{"formula": "ThOSe", "sg": "P4/nmm", "case": "interstitial Th", "xc": "r²SCAN with HSE06 band edges", "remark": "further charges may be stable", "emission width at 300 K (hole capture at charge +3) [eV]": 0.45}
{"formula": "CsKZrS3", "sg": "C2/c", "case": "Al on Zr's site", "xc": "r²SCAN+rVV10 with HSE06 band edges", "emission width at 300 K (electron capture at charge 0) [eV]": 0.59}
{"formula": "wurtz-stannite Cu2MgSe4Si", "case": "silicon-site vacancy (V_{Si})", "xc": "HSE06", "remark": "further charges may be stable", "emission width at 300 K (hole capture at charge -2) [eV]": 0.23}
{"formula": "delta′-O3SiSr", "sg": "P21/c", "case": "lithium replacing strontium (Li_{Sr}), site 4e at 0.22 0.1 0.13", "xc": "r²SCAN with HSE06 band edges", "remark": "further charges may be stable", "emission width at 300 K (electron capture at charge 0) [eV]": 0.84}
{"formula": "O4SrY2", "sg": "Fd-3m", "case": "strontium-site vacancy (V_{Sr})", "xc": "r²SCAN with HSE06 band edges", "emission width at 300 K (electron capture at charge -1) [eV]": 0.67}
{"formula": "alpha-AlF3", "case": "fluorine-site vacancy (V_{F})", "xc": "r²SCAN with HSE06 band edges", "emission width at 300 K (hole capture at charge 0) [eV]": 1.06}
{"formula": "alpha-HfMo2O8", "case": "niobium replacing hafnium (Nb_{Hf}), site 4f at 1/3 2/3 0.03", "xc": "r²SCAN+rVV10 with HSE06 band edges", "emission width at 300 K (hole capture at charge 0) [eV]": 0.50}
{"formula": "3C-CSi", "sg": "F-43m", "case": "beryllium replacing silicon (Be_{Si})", "xc": "r²SCAN with HSE06 band edges", "remark": "further charges may be stable", "emission width at 300 K (hole capture at charge -2) [eV]": 0.34}
{"formula": "BaF6Hf", "sg": "Cmme", "case": "aluminum replacing hafnium (Al_{Hf})", "xc": "r²SCAN with HSE06 band edges", "remark": "further charges may be stable", "emission width at 300 K (electron capture at charge 0) [eV]": 0.96}
{"formula": "Li4O5W", "sg": "P-1", "case": "niobium replacing tungsten (Nb_{W})", "xc": "r²SCAN with HSE06 band edges", "emission width at 300 K (electron capture at charge 0) [eV]": 0.78}
{"formula": "O5V2", "sg": "Pnma", "case": "sulfur replacing oxygen (S_{O}), site 4c at 0.29 0.25 0.88", "xc": "r²SCAN+rVV10 with HSE06 band edges", "remark": "further charges may be stable", "emission width at 300 K (electron capture at charge +1) [eV]": 0.62}
{"formula": "B-O5Ta2", "sg": "C2/c", "case": "molybdenum replacing tantalum (Mo_{Ta})", "xc": "HSE06", "emission width at 300 K (hole capture at charge 0) [eV]": 0.72}